Computed values

crystal, symmetry, system, theory, conduction band minimum below the vacuum level [eV]
(11-20) NiAs-type magnesium telluride surface, "P63/mmc, #194", 10.5 Å film, LDA, 4.51